| compound | space group | case | theory | remark | complex binding energy ((C_O–Ti_Hf)′′′ formed from C_O′′ + Ti_Hf′, isolated defects minus complex) [eV] |
|---|---|---|---|---|---|
| monoclinic HfO2 | P21/c | C on O's site next to Ti on Hf's site | PBE0 | some electrons of C_O–Ti_Hf(-3) may be the host's own | -0.58 |